Simulation summary

When the (010) facet of InMgSc3 [Cmcm] is calculated with r²SCAN, the surface energy is 1.15 J/m2.
When Fe6Hf5Ta [Cmmm] is calculated with r²SCAN, the resistivity times mean free path along worst axis is 27.6 ×10⁻¹⁶ Ω m².
When Ag4Ba3Ge2 [C2/m] is calculated with r²SCAN, the shear modulus is 15.9 GPa, the Young's modulus is 42.3 GPa, the Poisson ratio is 0.33, the density is 6.21 g/cm³, the hydrostatic bulk modulus is 40.8 GPa and the universal anisotropy index is 0.66.
When MnSnSb [Fmmm] is calculated with r²SCAN+SOC, the magnetic anisotropy constant is 1.74 MJ/m³ and the magnetic anisotropy energy is 0.70 meV per magnetic atom.
We ran r²SCAN on Be2S3Zn [Fdd2] and found that its density is 3.10 g/cm³, its energy above competing phases is 18 meV/atom and its cohesive energy is 4.10 eV/atom.
When Ta2ZnAl [Amm2] is calculated with r²SCAN, the formation energy is -0.17 eV/atom.
We ran r²SCAN on orthorhombic AlDyO3 and found that its static dielectric constant is 16.3. In experiments on it, the static permittivity is 17.6 (ceramic, at 10 GHz).
When AlCo2Cu4 [Cm] is calculated with HSE (remark: doubtful), the volume is 12.4 Å³/atom.
We ran r²SCAN+U+rVV10 on Cl8CrKSn2 [P-1] and found that its electron mass (along [10−1]) is 1.7 m_e, its electron mass (at 4° from the normal to the ac plane) is 20 m_e and its electron mass (at 15° from [101]) is 37 m_e.
We ran r²SCAN+rVV10 on CaMgSe4Sr2 [P2/m] and found that its gap slope with pressure is -48.2 meV/GPa, its calculated gap slope with log volume is 2.53 eV, its calculated least direct gap slope with log volume is 2.47 eV and its hydrostatic bulk modulus is 52.5 GPa.
We ran r²SCAN+U on Rb4CaPu3O12 [Im-3m] and found that its magnetisation is 0.22 T.
When the rhombohedral AgScO2(01-12)/tetragonal SnO2(100) interface, lattice match 2 is calculated with r²SCAN+rVV10 with HSE06 band edges, the valence offset (film less substrate) is 1.66 eV and the conduction offset (film less substrate) is 2.33 eV.